Simulation summary

We ran revPBE+D3(BJ) on orthorhombic Cs₂PbSnI₅Br (Pmmm) and found that its unit cell volume (Z = 1) is 467.7 Å³ and its volume per atom is 46.77 Å³.